According to SevenNet-l3i5 (machine-learned potential), SnGe3Se3Te (space group Amm2, No. 38) has a min. optical phonon freq. at Γ (imag. as negative) of -56.16 cm⁻¹.

At the PET-OMat-S (machine-learned potential) level, Ba2HfS2Se2 (space group I4/mmm, No. 139) ((001) in-plane biaxial strain of +1.2%) shows a min. optical phonon freq. at Γ (imag. as negative) of 46.36 cm⁻¹.

At the SevenNet-l3i5 (machine-learned potential) level, Na2PbGeSe4 (space group Cm, No. 8) ((010) in-plane biaxial strain of +0.75%) shows a min. optical phonon freq. at Γ (imag. as negative) of 39.37 cm⁻¹.

According to r²SCAN, Zr6PtSb2 (space group P-62m, No. 189) ((11-20) in-plane biaxial strain of +3.6%, no out-of-plane cell relaxation) has a min. optical phonon freq. at Γ (imag. as negative) of 85.97 cm⁻¹.